Calculated properties

crystal; space group; functional; result
Na₈Sr; I4/mmm; r2SCAN; cell volume V (18 atoms) 725.2 Å³
beta-trimagnesium diantimonide; -; r2SCAN; cell volume V (Z = 16) 2359 Å³
L12 titanium trialuminide; -; HSE06; "cell volume V (4 atoms) 61.95 Å³; volume per atom 15.49 Å³"
NiAg₃; Pnnm; PET-OMat-S (machine-learned potential); cell volume V (Z = 2) 127.9 Å³
BaRh₅P₃; Cmcm; r2SCAN; cell volume V (36 atoms) 589.7 Å³
CaVCrB₆; Imm2; OFR2; cell volume V (18 atoms) 169.0 Å³
PbTi₂SnO₆; Amm2; N12; cell volume V (Z = 2) 267.3 Å³
SmMnSi; P4/nmm; r2SCAN; "cell volume V (Z = 2) 121.6 Å³; volume per atom 20.26 Å³"
Mn₂(CO₃)(SeO₃); P2₁/m; r2SCAN+U; cell volume V (20 atoms) 231.6 Å³
Ga₂AlAsSb₂; Imm2; PBE; cell volume V (12 atoms) 334.8 Å³
Na₂Mg₂CS; Pmm2; PET-OMAD-S (machine-learned potential); cell volume V (6 atoms) 123.2 Å³
C₇H₁₃N₃O₃; P2₁; r2SCAN+rVV10; "cell volume V 434.7 Å³; number of atoms in the cell 52"
Ag₄Al₃; Fmmm; r2SCAN; "cell volume V (28 atoms) 457.0 Å³; volume per atom 16.32 Å³"
CuScTe₂; I4̄2d; SevenNet-0 (machine-learned potential); "cell volume V 502.4 Å³; number of atoms in the cell 16; volume per atom 31.40 Å³"
titanium disulphide; P4₂/mnm; PBEsol; "cell volume V 113.5 Å³; number of formula units Z 2; volume per atom 18.92 Å³"
Al; R-3c; r2SCAN; cell volume V (hexagonal axes, 24 atoms) 390.2 Å³